With r2SCAN with the gap of HSE06, with independent particles, we obtain for Gd3Si2O8Br [Ima2, no. 46] a film's extinction coefficient k at 193 nm of 0.05 and a film's refractive index n at 193 nm of 2.17.

With r2SCAN shifted to the HSE06 gap, we obtain for MgSiAsP [Cc, no. 9] a refractive index at long wavelengths of 2.85, an electronic permittivity of 8.15, a refractive index at 589 nm of 3.15, a birefringence at long wavelengths of 0.028, a birefringence at 589 nm of 0.065 and an onset of direct absorption at 1 per μm of 2.69 eV.

With r2SCAN+U, we obtain for TaMnBa2O6 [I4/mmm, no. 139] a field gradient Vzz (Ba) of 1.64 ×10²¹ V/m², a field gradient's asymmetry (Ba) of 0.00, a quadrupole coupling size (Ba) of 9.38 MHz, a highest NQR line (Ba) of 4.69 MHz, a field gradient Vzz (Mn) of -1.87 ×10²¹ V/m² and a field gradient's asymmetry (Mn) of 0.01.

With r²SCAN, we obtain for EuGaGe [P63/mmc] a mean Bader charge (Eu) of 1.29 e, a mean Bader charge (Ga) of -0.29 e and a mean Bader charge (Ge) of -1.00 e.

With r²SCAN, we obtain for KDP (potassium dihydrogen phosphate) [I-42d, no. 122] (remark: has imaginary modes; without LO-TO splitting) a highest zone-center phonon of 1387 cm⁻¹.

With r²SCAN, we obtain for Ga4Zn5Ag2 [C2/m, no. 12] an electrons per atom (filled shells, Ga 4p) of 2.5 and a band centre from the Fermi level (filled shells, Ga 4p) of -3.78 eV.

With r2SCAN with spin–orbit coupling, we obtain for hole-type charge carriers in CuSrP [P63/mmc, no. 194] (remark: The undoped crystal's own electrons and holes change the coefficient by 10 μV/K or more up to 10²⁰ per cm³ at 300 K, up to 10²⁰ at 600 K and up to 10²⁰ at 900 K, and the second set's often at heavier doping and lower temperature too. Those values hang on the overlap, and on giving electrons and holes the same relaxation time. r2SCAN can close a real gap. HSE06 gives these bands a gap of 0.35 eV) a Seebeck coefficient at 300 K (doping 1e+18 per cm³) of 3 μV/K, a Seebeck coefficient at 300 K (doping 1e+19 per cm³) of 9 μV/K, a Seebeck coefficient at 300 K (doping 1e+20 per cm³) of 51 μV/K and a Seebeck coefficient at 300 K (doping 1e+21 per cm³) of 21 μV/K.

With HSE, we obtain for bismuth arsenate [P21/c, no. 14] a calculated least direct gap of 4.94 eV, a calculated band gap with spin-orbit coupling of 4.31 eV and a calculated least direct gap with spin-orbit coupling of 4.42 eV.

With HSE, we obtain for the (10-1) surface of CuMg2V2O8 [P21/c] (ending in O over O and O, from the bulk band edges) a surface electron affinity of 5.00 eV.

With r²SCAN, we obtain for Zn4AgPt3Ca2 [P-4m2, no. 115] an electrons per atom (filled shells, Pt 5d) of 9.4, a band centre from the Fermi level (filled shells, Pt 5d) of -3.19 eV, an electrons per atom (filled shells, Ag 4d) of 9.8, a band centre from the Fermi level (filled shells, Ag 4d) of -5.32 eV, an electrons per atom (filled shells, Zn 3d) of 10 and a band centre from the Fermi level (filled shells, Zn 3d) of -7.41 eV.

Calculations on PtOs2 (010) [Cmcm, no. 63] with r²SCAN yield a work function of 5.54 eV.

With r²SCAN, we obtain for Ti2Lu2O5Se2 [I4/mmm, no. 139] a calculated band gap of 0.49 eV.

Calculations on a neutral In interstitial in In3GaAl4N8 [Pm] (32-atom cell) with r²SCAN (remark: doubtful) yield a net spin moment of the cell of 0.339 μB and a largest spin moment on one atom of 0.031 μB.

With r2SCAN+U, we obtain for Mn7YO12 [Im-3, no. 204] (remark: has imaginary modes; may be too low, without LO-TO splitting) a highest phonon frequency of 587 cm-1.

Calculations on K3Li2Ba3Al4O20B6F [P-62c, no. 190] with r²SCAN yield a field gradient Vzz (K) of 1.71 ×10²¹ V/m², a field gradient's asymmetry (K) of 0.92, a quadrupole coupling size (K) of 2.49 MHz, a highest NQR line (K) of 1.41 MHz, a field gradient Vzz (Li) of 0.048 ×10²¹ V/m² and a field gradient's asymmetry (Li) of 0.00.

Calculations on PtP2 (100) [Pa-3]/Ge (100) [Fd-3m] with r2SCAN+rVV10 yield a work of separation of 1.85 J/m², a shortest distance across of 2.51 Å and an interface dipole of 0.98 eV.